With LAK, we obtain for marcasite-type RuP2 a unit cell volume (6 atoms) of 89.77 Å³. Calculations on cubic AcIr2 [Fd-3m] with DFT (PBE) yield a cell volume of 487.9 Å³ and a number of atoms in the cell of 24. Calculations on tetragonal LaRhPdSb2 [P4/nmm] with DFT (r2SCAN) yield a cell volume V of 222.9 Å³ and a number of formula units Z of 2. With DFT (r2SCAN), we obtain for monoclinic Ca3Pd7Ga4 [C2/m] a unit-cell volume of 501.5 Å³ and a number of formula units Z of 2. Calculations on tetragonal NaAlGe [P4/nmm] with SCAN yield a volume of the unit cell (Z = 2) of 125.3 Å³. With PET-OMat-S (machine-learned potential), we obtain for orthorhombic Ag3Sn [Pmmn] a unit-cell volume of 155.7 Å³ and a number of atoms in the cell of 8. With DFT (PBEsol), we obtain for tetragonal Mg3Cu2P2S [P4/mmm] a cell volume V (8 atoms) of 126.1 Å³. Calculations on hexagonal Nb2CrPt9 [P6_3/mmc] with DFT (PBE) yield a unit cell volume (Z = 2) of 378.2 Å³ and a volume per atom of 15.76 Å³. Calculations on L12 CuPt3 [Pm-3m] with DFT (PBEsol) yield a unit cell volume (4 atoms) of 56.70 Å³. With SOGGA, we obtain for cubic HfPtNiCu [F-43m] a unit cell volume (Z = 4) of 227.8 Å³. Calculations on SmPO4 [P21/c] with r2SCAN0 yield a cell volume V (24 atoms) of 281.3 Å³. With DFT (r2SCAN), we obtain for trirutile ZnTa2O6 a unit cell volume (18 atoms) of 206.5 Å³. With DFT (r2SCAN), we obtain for orthorhombic LuHgPb [Cmmm] a volume of the unit cell of 302.5 Å³ and a number of formula units Z of 4. Calculations on tetragonal Pb2ScNbO6 [P4/mmm] with MACE-MPA-0+D3(BJ) (machine-learned potential) yield a unit cell volume (10 atoms) of 137.0 Å³ and a volume per atom of 13.70 Å³. With PET-OMat-S (machine-learned potential), we obtain for CaCo3CuB [P6/mmm] a conventional cell volume (12 atoms) of 152.3 Å³. With DFT (LDA), we obtain for rhombohedral NiCoSi4 [R-3m] a unit cell volume (hexagonal axes, 18 atoms) of 224.2 Å³.